Calculated properties

crystal, symmetry, system, method, E_vac − EF [eV], experimental value
In2Te, "P-3m1, no. 164", (10-10) face, DFT-r2SCAN, 3.81, -
Th2Tl, "I4/mcm, no. 140", (111) face, DFT-r2SCAN, 3.42, -
Ba3CaZn2, "P4mm, no. 99", "(001) face, outermost layer Ba, subsurface Zn, Ba and Ca", DFT-r2SCAN, 2.56, -
GeSb4Te4, "P-3m1, no. 164", "(10-11) face, outermost layer Te, subsurface Sb and Te", r2SCAN+rVV10, 4.48, -
Ti6CO3N2, "C2/m, no. 12", "(001) face, outermost layer a half layer of N, subsurface Ti, O, Ti and C", DFT-r2SCAN, 3.52, -
gamma-Au5Zn8, "I-43m, no. 217", "(100) face, outermost layer a half layer of Zn, subsurface Au", DFT-r2SCAN, 4.47, -
Sc2InO, Cmcm, (061) surface, r2SCAN+rVV10, 3.40, -
Zr5Te8, "C2/m, no. 12", "(001) face, outermost layer Te, subsurface Te and 2 Zr", r2SCAN+rVV10, 5.01, -
NiCuAl2, R3m, "(11-20) surface, 5.5 Å film", DFT-HSE06, 4.41, -
Cu3In2, "P-3m1, no. 164", "(0001) face, film thickness 16.1 Å", DFT-HSE06, 4.07, -
fcc Ca, Fm-3m, "(110) surface, ending in Ca over Ca", DFT-r2SCAN, 2.85, Ca (Fm-3m): work function = 2.9 eV (approximate)
AgAuS2, "C2/m, no. 12", "(010) face, film thickness 5.4 Å", HISS, 5.73, -
LaRhPdP2, "P4/nmm, no. 129", "(100) face, film thickness 8.4 Å", DFT-r2SCAN, 4.03, -
Rh3Ge2, P-3m1, (01-11) surface, DFT-r2SCAN, 4.75, -
VMnFeSi, "F-43m, no. 216", "(111) face, outermost layer Mn, subsurface Si", DFT-r2SCAN, 3.60, -
SmCo2In, "Pmma, no. 51", "(101) face, outermost layer Sm, subsurface Co", DFT-r2SCAN, 2.94, -
V (vanadium), "Im-3m, no. 229", (310) face, DFT-r2SCAN, 3.85, V (Im-3m): work function = 4.12 eV (thermionic)
Y8SiSe4S3, "R-3m, no. 166", "(10-11) face, outermost layer a half layer of Se2S2, subsurface 2 Y", DFT-r2SCAN, 4.35, -
YPt2B, "P6_222, no. 180", "(0001) face, outermost layer B, subsurface YPt2", DFT-r2SCAN, 4.53, -
Ti4InN, "Cmcm, no. 63", "(021) face, outermost layer Ti, subsurface In", DFT-r2SCAN, 3.86, -
La3Al3Si, "Imm2, no. 44", "(010) face, film thickness 6.6 Å", HSE12+SOC, 3.34, -
MoPt2Si3, "Pmc2_1, no. 26", "(001) face, outermost layer Si, subsurface MoPt2", DFT-r2SCAN, 4.91, -
L12 NbZn3, "Pm-3m, no. 221", "(111) face, outermost layer NbZn3, subsurface NbZn3", DFT-r2SCAN, 4.07, -
HfTaP2, "Imm2, no. 44", (110) face, DFT-r2SCAN, 4.15, -
BaPdSi, "P2_13, no. 198", "(110) face, outermost layer Ba, subsurface BaPdSi", DFT-r2SCAN, 2.16, -
Fe8Co2Ga, "C2/m, no. 12", (001) face, DFT-r2SCAN, 4.01, -
La12Ni6Zn, Im-3, "(100) surface, no spin", DFT-r2SCAN, 2.86, -
Cr2ZrS4, C2/m, "(001) surface, 5.4 Å film", LDA+SOC, 5.00, -
CaRhIn, "Pnma, no. 62", (210) face, DFT-r2SCAN, 3.60, -
Rb3Ga2As2, "R-3m, no. 166", (01-18) face, r2SCAN+rVV10, 2.62, -
Ba4O3, "R-3m, no. 166", "(0001) face, outermost layer Ba, subsurface O", r2SCAN+rVV10, 3.52, -
Cr2Si9C9P4, "R3m, no. 160", "(11-20) face, NSP calculation", DFT-r2SCAN, 4.72, -